Calculated properties

[r²SCAN] In3Se2S2 (C2/m): relative excess of the density of states just below the Fermi level over that just above = -20.6 %, lesser of the two DOS values on either side of the Fermi level = 0.15 per eV per atom